compound  symmetry  case  method  remark  defect formation energy ΔH$_D$,q (q = 0, E$_F$ = E$_V$) [eV]  defect formation energy ΔH$_D$,q (q = -2, E$_F$ = E$_V$) [eV]
TlNdS$_2$  #166  point defect S$_{\mathrm{i}}$, growth conditions giving the lowest defect formation energy  r²SCAN+rVV10 with HSE06 band edges  further charges may be stable  1.34  3.68